First-principles data

Task: estimate the r2SCAN result for Fe₂Rh₅Pd [I4/mmm, #139].
Answer: elastic constant (C11) 413 GPa, elastic constant (C12) 107 GPa, elastic constant (C13) 189 GPa, elastic constant (C33) 330 GPa, elastic constant (C44) 160 GPa and elastic constant (C66) 80.6 GPa

Task: estimate the r2SCAN result for Au₂InSb [Pm, #6].
Answer: volume 22 Å³ per atom

Task: estimate the r2SCAN, against HSE06's band edges result for interstitial Na in MgZn₂S₃ [Cmc2₁, #36].
Answer: defect's donor level, below the conduction-band bottom 0.25 eV and defect's deepest level, from the nearer band edge 0.25 eV

Task: estimate the r2SCAN+rVV10 with HSE06 band edges result for the rhombohedral YOF(0001)/hexagonal ZnO(0001)A interface.
Answer: valence offset (film less substrate) -0.10 eV and conduction offset (film less substrate) 4.04 eV

Q: What does HSE06 give for Mg2InPN4 [Pmn21]?
A: The calculated band gap is 3.2 eV.

Task: estimate the r2SCAN+SOC result for ZnC₄N₂H₄I₂ [P2₁/m, #11].
Answer: undoped conductivity over relaxation time (best conducting, 900 K) 0.00016 ×10¹⁸ per Ω m s, undoped conductivity over relaxation time (second, 900 K) 0.00015 ×10¹⁸ per Ω m s and undoped conductivity over relaxation time (third, 900 K) 6.1e-05 ×10¹⁸ per Ω m s

Task: estimate the r2SCAN result for Bi₂Cu₂ZrO₄Se₂ [I4/mmm, #139].
Answer: shear modulus 52.1 GPa, Young's modulus 136 GPa, Poisson ratio 0.30, density 8.41 g/cm³, hydrostatic bulk modulus 111 GPa and universal anisotropy index 0.59

Task: estimate the r2SCAN+SOC result for holes in the valence band of Zn₂OSe [I4̄2d, #122] (remark: The undoped crystal's own electrons and holes change the coefficient by 10 μV/K or more up to 10¹⁸ per cm³ at 900 K, and the second set's often at heavier doping and lower temperature too. Those values hang on the gap, and on giving electrons and holes the same relaxation time. r2SCAN usually makes a gap too narrow. HSE06 gives these bands a gap of 1.80 eV).
Answer: Seebeck coefficient at 900 K (doping 1e+18 per cm³) 697 μV/K, Seebeck coefficient at 900 K (doping 1e+19 per cm³) 600 μV/K, Seebeck coefficient at 900 K (doping 1e+20 per cm³) 403 μV/K and Seebeck coefficient at 900 K (doping 1e+21 per cm³) 212 μV/K